{"formula": "Ti-Mn-Al compound TiMnAl2", "sg": "P4/mmm, #123", "xc": "PBEsol", "current-weighted carrier mean free path ℓ (300 K) [nm]": 6.8, "current spin polarization (majority spin positive) [%]": 11}